Q: What does r2SCAN give for Pd8In2P (space group P4/mmm)?
A: The 3p orbital population per P atom (occupied states) is 3.5 and the occupied P 3p band centre relative to E_F is -5.24 eV.

Task: estimate the r2SCAN result for CaFeOSe (space group Pnma).
Answer: mean Bader effective charge Q_B of Ca 1.54 e, mean Bader effective charge Q_B of Fe 1.14 e, mean Bader effective charge Q_B of O -1.36 e and mean Bader effective charge Q_B of Se -1.31 e

Q: What does r²SCAN+rVV10 give for hexagonal boron nitride (+2.4% isotropic strain within the (0001) plane)?
A: The lowest zone-centre optic mode frequency (negative when imaginary) is 58.62 cm-1, the isotropic average of the lattice thermal conductivity tensor at 300 K is 556.3 W/m-K, the in-plane (⊥ c) lattice thermal conductivity at 300 K is 828.9 W/m-K and the lattice thermal conductivity (κ_xx + κ_yy + κ_zz)/3 at 300 K with one isotope per element is 653.7 W/m-K.
When unstrained BN (hexagonal, P63/mmc) is measured, the thermal conductivity is 60 W/(m K) (ceramic) and the thermal conductivity is 400 W/(m K) (in the basal plane, 298 K, bulk, approximate).

Task: estimate the PET-MAD-S 1.6 (machine-learned potential) result for In3AlAs3P (space group R3m, no. 160).
Answer: atomic volume 26.3 Å³/atom

Q: What does r2SCAN give for Sc2HfZrAs4 (space group P2/m, no. 10)?
A: The average Bader volume of Sc is 11.0 Å³, the average Bader volume of Hf is 14.2 Å³, the average Bader volume of Zr is 14.4 Å³ and the average Bader volume of As is 27.7 Å³.

Task: estimate the r2SCAN result for BaRuF6 (space group P-1, no. 2).
Answer: modulus of rigidity 22.5 GPa, elastic modulus 57.3 GPa, Poisson ratio 0.27, mass per unit volume 5.14 g/cm^3, bulk modulus under hydrostatic loading 41.8 GPa and A^U 0.66

Q: What does HSE06 with spin–orbit coupling give for electron carriers in dilithium oxalate (space group P21/c, no. 14)?
A: The Seebeck coefficient S at T = 600 K and doping concentration 1e+18 cm⁻³ is -770 μV/K, the Seebeck coefficient S at T = 600 K and doping concentration 1e+19 cm⁻³ is -572 μV/K, the Seebeck coefficient S at T = 600 K and doping concentration 1e+20 cm⁻³ is -373 μV/K and the Seebeck coefficient S at T = 600 K and doping concentration 1e+21 cm⁻³ is -177 μV/K.

Q: What does r²SCAN+rVV10 give for IrSe2F (space group P3m1, no. 156)?
A: The E_above_hull is 139 meV per atom, the crystal binding energy relative to isolated atoms is 4.18 eV/atom, the mass per unit volume is 7.68 g/cm^3 and the formation energy E_f calculated with spin–orbit coupling (SOC) is -0.701 eV/atom.

Q: What does r²SCAN+rVV10 give for Mg2Ga2SeS4 (space group P-3m1, no. 164)?
A: The elastic constant C11 is 117 GPa, the elastic constant C12 is 41.7 GPa, the elastic constant C13 is 16.9 GPa, the elastic constant C33 is 60.0 GPa, the elastic constant C44 is 16.9 GPa and the elastic constant C14 is 1.3 GPa.

Q: What does HSE06 give for Zr4C2TeSe (space group P-6m2)?
A: The atomic volume is 17.1 Å³/atom.

Task: estimate the r²SCAN+rVV10 result for RbAgCdSe2 (space group Cmme).
Answer: atomic volume 28.6 Å³/atom

Q: What does r2SCAN give for Ra2B5O9I (space group Pnn2, no. 34)?
A: The theoretical E_gap is 4.68 eV.

Q: What does LDA give for NiAs-type scandium monotelluride (remark: doubtful)?
A: The average Fermi velocity is 2.773 10⁵ m/s.

Task: estimate the r²SCAN+rVV10 result for C5H8N10 (space group P21, no. 4).
Answer: ratio of bulk modulus to shear modulus 3.00, P-wave velocity V_P 3.89 km/s, transverse acoustic velocity 1.87 km/s, mean acoustic wave velocity 2.10 km/s, Debye temperature θ_D 292 K and κ_min 0.93 W/m-K

Task: estimate the r²SCAN+rVV10 result for C6H3ClN2O4 (space group P212121).
Answer: average Bader volume of C 9.9 Å³, average Bader volume of H 5.6 Å³, average Bader volume of O 15.8 Å³, average Bader volume of N 6.8 Å³ and average Bader volume of Cl 28.7 Å³

Task: estimate the r²SCAN+rVV10 result for K3PbIn3Br8 (space group R-3m, no. 166).
Answer: 3p orbital population per K atom (occupied states) 6.0, band center ε_3p − E_VBM of occupied K states -12.79 eV, 6s orbital population per Pb atom (occupied states) 2.0, band center ε_6s − E_VBM of occupied Pb states -6.85 eV, 6p orbital population per Pb atom (occupied states) 1.4 and 5s orbital population per In atom (occupied states) 1.9

Q: What does r2SCAN give for Ge(111) covered by Hf2Pd?
A: The interface energy is 0.13 J m-2.

Q: What does r2SCAN give for KGeTe3 (space group P-1, no. 2)?
A: The cell parameter a is 7.360 Å, the cell length b is 7.799 Å and the unit-cell parameter c is 8.027 Å.

Task: estimate the r2SCAN result for TiS (space group P63/mmc).
Answer: plasma frequency 3.4 eV, v_F,rms 0.27 ×10⁶ m/s, ħω_ln 21 meV, Allen–Dynes root-mean-square phonon frequency ω_2 26 meV, λ⟨ω²⟩ 390 meV² and phonon energy at 50% of the integrated e-ph coupling strength λ 20 meV

Q: What does r²SCAN+rVV10 with HSE06 band edges give for C on O's site in Ba3Sb2O (space group Pbam) (remark: further charges may be stable)?
A: The unpaired-spin count for q = -1 is 1.

Q: What does r2SCAN give for FeNi2Rh (space group I4/mmm, no. 139)?
A: The principal component of the electric field gradient at the rhodium site is -2.68 ×10²¹ V/m² and the EFG asymmetry (Rh) is 0.00.

Q: What does HSE06 give for Te on Se's site in Ga2TeSe2 (space group I41md)?
A: The (0/2-) defect level above the top of the valence band is 2.40 eV and the (0/2-) defect level below the bottom of the conduction band is 0.12 eV.

Q: What does HISS+SOC give for YScCuAg (space group P4mm)?
A: The DOS within ~0.2 eV of E_F is 0.529 states/eV per atom and the average Fermi velocity is 5.081 10⁵ m/s.

Q: What does TM give for C26H12Se8 (space group P-1, no. 2)?
A: The electron effective mass m* is 3.20 m_e.

Q: What does r²SCAN shifted to the HSE06 gap give for AuInS (space group P21/c)?
A: The theoretical absorption edge offset above E_g is 0.13 eV, the direct-transition absorption onset at α = 10 × 10⁴ cm⁻¹ is 1.87 eV, the direct absorption coefficient at 589 nm is 19 per μm and the maximum theoretical PV efficiency for a 0.5-micrometer-thick absorber (direct absorption only) is 28.2 %.

Task: estimate the r²SCAN+rVV10 with HSE06 band edges result for the 1L arsenene/Td-MoTe2 interface (remark: this method failed a lab check: a barrier's change between two contacts, against spectra).
Answer: φ_Bn 1.211 eV and φ_Bp 0.894 eV

Q: What does HSE06 give for Tl2In3Br5 (space group C2/m, no. 12)?
A: The theoretical lowest direct bandgap is 1.93 eV, the theoretical band gap with SOC is 1.83 eV and the theoretical lowest direct energy gap with spin–orbit effects is 1.83 eV.

Q: What does r2SCAN give for MnPdRhS4 (space group Imma, no. 74)?
A: The 3d orbital population per Mn atom (occupied states) is 5.3, the occupied Mn 3d band centre relative to E_F is -3.52 eV, the 4d orbital population per Pd atom (occupied states) is 9.0, the occupied Pd 4d band centre relative to E_F is -2.81 eV, the 4d orbital population per Rh atom (occupied states) is 7.8 and the occupied Rh 4d band centre relative to E_F is -2.93 eV.

Q: What does HSE06 give for Sr10FeRu4O20 (space group I4/m, no. 87)?
A: The max. abs. magnetic moment per Fe atom (within atomic spheres) is 3.96 μB, the max. abs. magnetic moment per Ru atom (within atomic spheres) is 1.38 μB and the max. abs. magnetic moment per O atom (within atomic spheres) is 0.21 μB.

Q: What does HSE06 give for Sr5Ca (space group P4/mmm)?
A: The theoretical E_gap is 0.00 eV.

Task: estimate the LDA result for Ba8Cu3Au3Zn2 (space group P1, no. 1) (remark: doubtful: it includes the strain energy of another functional's geometry).
Answer: formation energy from the elements -0.15 eV/atom

Task: estimate the HSE06 result for Cs3Cd2Br3Cl4 (space group Immm, no. 71).
Answer: theoretical E_gap 3.08 eV